Calculated properties

## LiMg2InSe4 in Pmn2_1, #31, Mn dopant on a Mg site, Δμ at the growth limit of lowest defect ΔHf
r²SCAN+rVV10 with HSE06 band edges results
formation energy in the -1 charge state with the Fermi level at the valence band maximum: 3.54 eV

## beta-MnO2 in P42/mnm
r²SCAN+U results
rms atomic displacement of manganese per Cartesian direction at 298 K: 0.048 Å
rms atomic displacement of oxygen per Cartesian direction at 298 K: 0.065 Å

## CaZrO3–SrHfO3 heterointerface, coherently strained to (001)-oriented Sr0.5Ca0.5Zr0.75Sn0.25O3
a dielectric-dependent hybrid with spin–orbit coupling results
remark: this method failed a lab check: barrier for electrons
CBO (SrHfO3 relative to CaZrO3): 0.263 eV

## C4H14Br2N2 in P21/c
r²SCAN+rVV10 results
C 2p electron count per atom (filled states): 3.0
occupied C 2p band center relative to the valence band maximum: -4.67 eV
H 1s electron count per atom (filled states): 0.6
occupied H 1s band center relative to the valence band maximum: -5.61 eV
N 2p electron count per atom (filled states): 3.9
occupied N 2p band center relative to the valence band maximum: -7.53 eV